Computed values

WO2 (tungsten dioxide) [#160] by vdW-DF2 => unit cell volume (hexagonal axes) 111.4 Å³, number of atoms in the cell 9
Y4As2Te3 [#215] by DFT (r2SCAN) => unit cell volume 343.2 Å³, number of formula units Z 1, volume per atom 38.14 Å³
Ta3Zr3Sb4 [#38] by PET-OMat-S (machine-learned potential) => unit cell volume 429.7 Å³, number of atoms in the cell 20
C3H6O [#14] by rVV10 => unit cell volume (Z = 4) 325.8 Å³